First-principles data

GaIr<sub>2</sub>Zr<sub>2</sub> (Immm, no. 71)
functional: DFT-r2SCAN
color coordinate L*: 71
CIELAB a*: 6
color parameter b*: -2
chroma in the CIE L*a*b* colour space: 6

Pt<sub>2</sub>Er (Fd-3m, no. 227)
functional: DFT-r2SCAN
color coordinate L*: 82
CIELAB a*: -6
color parameter b*: -5
chroma in the CIE L*a*b* colour space: 8

In<sub>4</sub>Pd<sub>2</sub>LaSr (Amm2, no. 38)
functional: DFT-r2SCAN
color coordinate L*: 79
CIELAB a*: -1
color parameter b*: -1
chroma in the CIE L*a*b* colour space: 2

AuCuZrMg (F-43m, no. 216)
functional: DFT-r2SCAN
color coordinate L*: 75
CIELAB a*: -5
color parameter b*: 9
chroma in the CIE L*a*b* colour space: 11

AuPt<sub>2</sub>MgO<sub>6</sub> (Cmmm, no. 65)
functional: DFT-r2SCAN
color coordinate L*: 58
CIELAB a*: -3
color parameter b*: -6
chroma in the CIE L*a*b* colour space: 7

BaCr2P2 (I4/mmm)
functional: DFT-r2SCAN
color coordinate L*: 64
color parameter b*: 2
chroma in the CIE L*a*b* colour space: 4

Pt<sub>2</sub>Rh<sub>3</sub>W<sub>3</sub> (Pmmm, no. 47)
functional: DFT-r2SCAN
color coordinate L*: 85
CIELAB a*: 0.00
color parameter b*: 2
chroma in the CIE L*a*b* colour space: 2

Sc5Mg2Rh2Pt (P4/mbm)
functional: DFT-r2SCAN
color coordinate L*: 77
CIELAB a*: 5
color parameter b*: 5
chroma in the CIE L*a*b* colour space: 7

AlPtScSi (C2/m, no. 12)
functional: DFT-r2SCAN
color coordinate L*: 77
CIELAB a*: 3
color parameter b*: 1
chroma in the CIE L*a*b* colour space: 3

Sr2Ga3Ge (Pmm2)
functional: DFT-r2SCAN
color coordinate L*: 75
CIELAB a*: -8
color parameter b*: 6
chroma in the CIE L*a*b* colour space: 9

Ag<sub>2</sub>RuLa<sub>3</sub> (P2/m, no. 10)
functional: DFT-r2SCAN
color coordinate L*: 80
CIELAB a*: -2
color parameter b*: 3
chroma in the CIE L*a*b* colour space: 4

GaMn<sub>2</sub>Ge (I4mm, no. 107)
functional: DFT-r2SCAN
color coordinate L*: 79
CIELAB a*: -1
color parameter b*: 2
chroma in the CIE L*a*b* colour space: 2

Y3IrPd2Al3 (P-62m)
functional: DFT-r2SCAN
color coordinate L*: 75
CIELAB a*: -1
color parameter b*: 7
chroma in the CIE L*a*b* colour space: 7

GaCuIrMn (F-43m, no. 216)
functional: DFT-r2SCAN
color coordinate L*: 77
CIELAB a*: 0.00
color parameter b*: -1
chroma in the CIE L*a*b* colour space: 1

Zn<sub>4</sub>Ag<sub>4</sub>Ba (I4/m, no. 87)
functional: DFT-r2SCAN
color coordinate L*: 89
CIELAB a*: -3
color parameter b*: 6
chroma in the CIE L*a*b* colour space: 7

InMg<sub>3</sub> (R-3m, no. 166)
functional: DFT-r2SCAN
color coordinate L*: 93
CIELAB a*: -1
color parameter b*: -1
chroma in the CIE L*a*b* colour space: 1

Rh<sub>5</sub>BaSi<sub>3</sub> (Cmcm, no. 63)
functional: DFT-r2SCAN
color coordinate L*: 78
CIELAB a*: 1
color parameter b*: 1
chroma in the CIE L*a*b* colour space: 1

ZrHf<sub>2</sub>Ge (Cmcm, no. 63)
functional: DFT-r2SCAN
color coordinate L*: 77
CIELAB a*: 4
color parameter b*: 5
chroma in the CIE L*a*b* colour space: 6

Sn<sub>2</sub>InPd<sub>2</sub>RhY<sub>3</sub> (Amm2, no. 38)
functional: DFT-r2SCAN
color coordinate L*: 74
CIELAB a*: 0.00
color parameter b*: 0.00
chroma in the CIE L*a*b* colour space: 0.00

Nb<sub>3</sub>SnSe<sub>6</sub> (P6<sub>3</sub>22, no. 182)
functional: DFT-r2SCAN
color coordinate L*: 68
CIELAB a*: 2
color parameter b*: -5
chroma in the CIE L*a*b* colour space: 5

PtY<sub>2</sub>Ge<sub>2</sub> (P4/mbm, no. 127)
functional: DFT-r2SCAN
color coordinate L*: 75
CIELAB a*: 0.00
color parameter b*: 0.00
chroma in the CIE L*a*b* colour space: 0.00

BiZr<sub>2</sub>Ca<sub>2</sub>Sb (P4mm, no. 99)
functional: r²SCAN+rVV10
color coordinate L*: 66
CIELAB a*: 0.00
color parameter b*: -5
chroma in the CIE L*a*b* colour space: 5

PtNiMg<sub>2</sub> (Cmmm, no. 65)
functional: DFT-r2SCAN
color coordinate L*: 83
CIELAB a*: -2
color parameter b*: 3
chroma in the CIE L*a*b* colour space: 4

CaMgAuGa (Cmc21)
functional: DFT-r2SCAN
color coordinate L*: 78
CIELAB a*: -1
color parameter b*: -6
chroma in the CIE L*a*b* colour space: 6

Pd<sub>3</sub>K<sub>3</sub>As<sub>2</sub> (R-3m, no. 166)
functional: r²SCAN+rVV10
color coordinate L*: 57
CIELAB a*: 18
color parameter b*: 12
chroma in the CIE L*a*b* colour space: 21

GaInPd<sub>2</sub>Sr (P4/nmm, no. 129)
functional: DFT-r2SCAN
color coordinate L*: 87
CIELAB a*: -2
color parameter b*: 14
chroma in the CIE L*a*b* colour space: 15

PdScGe (P-62m, no. 189)
functional: DFT-r2SCAN
color coordinate L*: 73
CIELAB a*: 3
color parameter b*: 2
chroma in the CIE L*a*b* colour space: 4

Mg7PtGe2 (P3m1)
functional: DFT-r2SCAN
color coordinate L*: 76
CIELAB a*: -4
color parameter b*: -6
chroma in the CIE L*a*b* colour space: 7

TaIr2Ge2 (Pnnm)
functional: DFT-r2SCAN
color coordinate L*: 76
CIELAB a*: -1
color parameter b*: 0.00
chroma in the CIE L*a*b* colour space: 1

V<sub>3</sub>N<sub>2</sub> (R-3c, no. 167)
functional: DFT-r2SCAN
color coordinate L*: 80
CIELAB a*: 2
color parameter b*: 1
chroma in the CIE L*a*b* colour space: 2

Zr<sub>2</sub>Se<sub>3</sub> (C2/c, no. 15)
functional: DFT-r2SCAN
color coordinate L*: 54
CIELAB a*: 3
color parameter b*: -6
chroma in the CIE L*a*b* colour space: 6

YMgZnAl (F-43m)
functional: DFT-r2SCAN
color coordinate L*: 78
CIELAB a*: -5
color parameter b*: -11
chroma in the CIE L*a*b* colour space: 12